{"compound": "NaMn(SO4)2", "space_group": "C2/m", "method": "r²SCAN+U", "DOS effective mass md* of the conduction band [m0]": 15, "effective density of states in the conduction band at room temperature [cm⁻³]": 1.5e+21, "energy of the next same-spin conduction band above the lowest conduction band [eV]": 2.24, "valence-band hole effective mass [m0]": 9.9, "hole density-of-states effective mass [m0]": 8.2, "300 K effective density of valence-band states NV [cm⁻³]": 5.9e+20}
{"compound": "Mn2SeTe", "space_group": "Pmmn", "system": "on the lattice of Cd2SeTe", "method": "BLYP", "density of electronic states g(E) within roughly 0.2 eV on either side of the Fermi level [states/eV per atom]": 0.344, "spin polarization ratio near the Fermi energy [%]": -25.15, "largest single-site spin moment (m_max) [Bohr magnetons]": 4.697}
{"compound": "CaLaPd", "space_group": "No. 14", "method": "DFT (r2SCAN)", "lightness (L*)": 76, "colour parameter a*": 3, "CIELAB b*": 5, "chroma (C*ab)": 6}
{"compound": "Ca8NiCu2", "space_group": "No. 12", "method": "r²SCAN+rVV10", "N_3d(EF) of Ca in states/(eV·Ca atom)": 0.56, "N_3d(EF) of Ni in states/(eV·Ni atom)": 0.16, "N_3d(EF) of Cu in states/(eV·Cu atom)": 0.049}
{"compound": "La2Ir4InSi3", "space_group": "No. 115", "method": "DFT (r2SCAN)", "remark": "metallic, and in good metals electrons carry most of the heat", "K/G": 3.07, "longitudinal wave velocity [km/s]": 4.61, "shear sound velocity [km/s]": 2.20, "average sound velocity [km/s]": 2.47, "Debye temperature [K]": 278, "minimum lattice thermal conductivity [W m⁻¹ K⁻¹]": 0.72}
{"compound": "LaAu4Al", "space_group": "No. 65", "method": "DFT (r2SCAN)", "nearest-neighbour Au–Al distance [Å]": 2.68, "nearest-neighbour La–Au distance [Å]": 3.16}
{"compound": "TiCu4", "space_group": "No. 87", "system": "+1.5% (001) biaxial strain", "method": "BLYP", "density of electronic states g(E) within roughly 0.2 eV on either side of the Fermi level [states/eV per atom]": 0.511}
{"compound": "Lu6WO12", "space_group": "No. 148", "method": "DFT (r2SCAN)", "Fröhlich α for holes": 5.7, "electron polaron coupling constant α": 7.2}
{"compound": "MoIr2Cu", "space_group": "No. 139", "method": "hybrid DFT (HSE06)", "E_form [eV atom⁻¹]": -0.15}
{"compound": "FeBi2F8", "space_group": "No. 12", "method": "PET-OMat-S (machine-learned potential)", "GH [GPa]": 26.35, "Hill Young's modulus EH [GPa]": 68.16, "VRH Poisson's ratio": 0.293, "polycrystalline longitudinal sound velocity [km/s]": 3.805, "transverse acoustic velocity vT in polycrystalline form [km/s]": 2.058, "Debye temperature derived from elastic moduli [K]": 276.2}
{"compound": "TlBiTe2", "space_group": "R-3m", "system": "on the r2SCAN+rVV10 structure", "method": "B3LYP", "computed bandgap [eV]": 1.08}
{"compound": "KPbHF6", "space_group": "P1", "method": "hybrid DFT (HSE06)", "computed bandgap [eV]": 5.23}
{"compound": "VPd3", "space_group": "No. 221", "system": "Pt substitutional on Pd (Pt_Pd), 1 out of 24", "method": "DFT (PBEsol)", "substitutional energy [eV]": -0.35}
{"compound": "Lu2CN2O2", "space_group": "No. 194", "system": "at the lattice parameters of Y2CN2O2", "method": "DD-RSH-CAM", "computed bandgap [eV]": 6.14}
{"compound": "SrNiRuGe2", "space_group": "I-4m2", "method": "DFT (r2SCAN)", "lowest Γ-point phonon frequency excluding acoustic modes (imaginary reported as negative) [1/cm]": 128.5}
{"compound": "Eu4Os6O19", "space_group": "No. 197", "system": "Eu-151 Mossbauer data", "method": "DFT (r2SCAN)", "Eu Mössbauer isomer shift with respect to EuF3 [mm/s]": -6.1}
{"compound": "Zr3PTe3", "space_group": "No. 11", "method": "r²SCAN+rVV10", "Te 5p PDOS per atom integrated over occupied states": 4.4, "barycentre of the filled part of the Te 5p band referenced to the Fermi energy [eV]": -3.20}
{"compound": "WMoTe2S2", "space_group": "No. 31", "method": "r²SCAN+rVV10", "remark": "without scattering by electrons", "a-axis lattice thermal conductivity at room temperature (r2SCAN, phonon BTE) [W m⁻¹ K⁻¹]": 17.80, "component of the lattice thermal conductivity tensor along b at room temperature (DFT-r2SCAN, BTE) [W m⁻¹ K⁻¹]": 14.73, "c-axis κ_lat at room temperature from first-principles Boltzmann transport (r²SCAN) [W m⁻¹ K⁻¹]": 2.10, "isotopically pure average lattice thermal conductivity at room temperature (r2SCAN, BTE) [W m⁻¹ K⁻¹]": 11.86, "max. principal κL (300 K, BTE, r2SCAN) [W m⁻¹ K⁻¹]": 17.80}
{"compound": "double perovskite Ba2ScNbO6", "space_group": "No. 225", "method": "hybrid DFT (HSE06)", "computed bandgap [eV]": 4.23}
{"compound": "hexagonal Pd2Ge", "system": "(10-11)-oriented surface", "method": "DFT (r2SCAN)", "surface energy per unit area [J m-2]": 1.37}
{"compound": "C14 LuRu2", "method": "DFT (r2SCAN)", "V/N [Å³ per atom]": 17.0}
{"compound": "alpha-trisilicon tetranitride", "system": "In substitutional on Si (InSi), Wyckoff 6c, x = 0.08, y = 0.51, z = 0, in the chemical potential limit that most favors the defect", "method": "r²SCAN with HSE06 band edges", "remark": "further charges may be stable", "defect formation energy at the valence band maximum (q = +1) [eV]": 4.14, "defect formation energy at the valence band maximum (q = 0) [eV]": 4.53, "defect formation energy at the valence band maximum (q = -1) [eV]": 5.53}
{"compound": "FeRuP", "space_group": "No. 62", "method": "DFT (r2SCAN)", "E_form [eV atom⁻¹]": -0.42}
{"compound": "Np2PuS6", "space_group": "Immm", "method": "DFT (r2SCAN)", "magnetization [T]": 0.57}
{"compound": "TlMn2Cl5", "space_group": "Cmcm", "method": "r²SCAN+U+rVV10", "magnetization M [μ_B/atom]": 0.00}
{"compound": "Ca4Ag5Sn3", "space_group": "No. 8", "method": "DFT (r2SCAN)", "DOS at the Fermi level (SOC included) [per eV per atom]": 0.31}
{"compound": "CdHg3SeTe3", "space_group": "No. 38", "method": "PBEsol+D3(BJ)", "E_form [eV atom⁻¹]": -0.13}
{"compound": "Fe3CoN4", "space_group": "P-43m", "method": "hybrid DFT (HSE06)", "density of electronic states g(E) within roughly 0.2 eV on either side of the Fermi level [states/eV per atom]": 0.216}
{"compound": "Ag2CdSnSTe3", "space_group": "No. 8", "system": "Cm configuration, 50% heteroatomic pairs", "method": "GW (G0W0@HSE06)", "computed bandgap [eV]": 0.78}
{"compound": "C14H15ClN2OPd", "space_group": "P-1", "method": "r²SCAN+rVV10", "ΔE_hull [meV per atom]": 233, "cohesive energy [eV atom⁻¹]": 4.83, "density ρ [g/cm3]": 1.78}
{"compound": "elpasolite Cs2KCeF6", "method": "r²SCAN+U", "bulk modulus [GPa]": 32}
{"compound": "C18H16O4", "space_group": "No. 2", "method": "hybrid DFT (HSE06)", "computed bandgap [eV]": 3.32}